Simulation summary

When Sr2Pd4InSb3 [P-4m2, tetragonal] is calculated with DFT (r2SCAN), the electrons per atom (filled shells, Pd 4d) is 9.4, the band centre from the Fermi level (filled shells, Pd 4d) is -3.26 eV, the electrons per atom (filled shells, In 5s) is 1.3, the band centre from the Fermi level (filled shells, In 5s) is -5.67 eV, the electrons per atom (filled shells, In 5p) is 2.2 and the band centre from the Fermi level (filled shells, In 5p) is -2.91 eV. When RhPt2 [I4/mmm, tetragonal] is calculated with DFT (r2SCAN), the log moment slope with log volume is 2.72 and the hydrostatic bulk modulus is 251 GPa.